Computed values

When Co₂InTi₂ (P4/mbm, No. 127) is calculated with r2SCAN, the cell volume V (10 atoms) is 147.1 Å³. We ran r2SCAN+rVV10 on BrI₅TiTl₂ (I4mm, No. 107) and found that its cell volume V (Z = 2) is 654.8 Å³. We ran PET-OMat-S (machine-learned potential) on FePO₄ (iron phosphate) (C2, No. 5) and found that its cell volume V is 213.1 Å³ and its number of atoms in the cell is 12. When Na₂O₂ (sodium peroxide) (P-62m, No. 189) is calculated with MACE-MPA-0 (a learned potential that was trained on PBE), at its own relaxed structure and not DFT's, the cell volume V (Z = 3) is 159.5 Å³. We ran MS0 on Ag₄AlGa (Pm, No. 6) (remark: doubtful: the cell isn't fully relaxed) and found that its cell volume V is 97.35 Å³ and its number of formula units Z is 1. When InN₃Sc₂ (P-3m1, No. 164) is calculated with MACE-MPA-0 (machine-learned potential), the cell volume V (6 atoms) is 72.02 Å³. When C₂CsF₆NO₄S₂ (C2/c, No. 15) is calculated with HSE06+D3, the cell volume V is 2118 Å³ and the number of formula units Z is 8. We ran GFN1-xTB (tight binding) on As₃Ga₄P (P-43m, No. 215) and found that its cell volume V (8 atoms) is 188.9 Å³. We ran PBE on La₂TeO₆ (lanthanum orthotellurate) (Fm-3m, No. 225) and found that its cell volume V (Z = 4) is 490.7 Å³. We ran r2SCAN on Mg2Au2Ga (Immm) and found that its cell volume V is 187.2 Å³ and its number of formula units Z is 2. When RbOH (rubidium hydroxide) (Cmcm, No. 63) is calculated with revPBE, the cell volume V (Z = 4) is 252.4 Å³. When Al₃B₃N₅P (P3m1, No. 156) is calculated with rev-vdW-DF2, the cell volume V (Z = 1) is 159.2 Å³. When Pt₆Zn₅Zr (Cmmm, No. 65) is calculated with PBEsol, the cell volume V is 351.3 Å³ and the number of atoms in the cell is 24. We ran r2SCAN on As₂Ni₄P₂PdRh₃ (Fmm2, No. 42) and found that its cell volume V is 608.6 Å³ and its number of formula units Z is 4. We ran r2SCAN on GaIrTb (Pnma, No. 62) and found that its cell volume V is 227.6 Å³ and its number of formula units Z is 4. When MgMoSe4 (P2/c) is calculated with HSE06, the cell volume V is 281.1 Å³ and the number of formula units Z is 2. When Hg₃SSeTe (P3m1, No. 156) is calculated with PBE, the cell volume V is 377.4 Å³, the number of formula units Z is 2 and the volume per atom is 31.45 Å³. We ran PBEsol on ScO₂ (scandium dioxide) (C2/m, No. 12) and found that its cell volume V is 124.6 Å³ and its number of formula units Z is 4. We ran r2SCAN on SiTaV (P-62m, No. 189) and found that its cell volume V is 132.0 Å³, its number of formula units Z is 3 and its volume per atom is 14.67 Å³. When PbPd₆Y (Fm-3m, No. 225) is calculated with PBEsol, the cell volume V (Z = 4) is 529.6 Å³. We ran r2SCAN+rVV10 on Ga₁₂P₁₁Sb (Cm, No. 8) and found that its cell volume V is 993.6 Å³ and its number of formula units Z is 2. When Ge₂IrNiPd₂ (P-4m2, No. 115) is calculated with PET-OMat-S (machine-learned potential), the cell volume V (6 atoms) is 89.52 Å³ and the volume per atom is 14.92 Å³. When Al2B2PN3 (P-6m2) is calculated with LDA, the cell volume V is 90.85 Å³, the number of formula units Z is 1 and the volume per atom is 11.36 Å³. We ran HSE03 on Ca₃Pt₄Sc (P4/mmm, No. 123) and found that its cell volume V is 162.5 Å³ and its number of atoms in the cell is 8.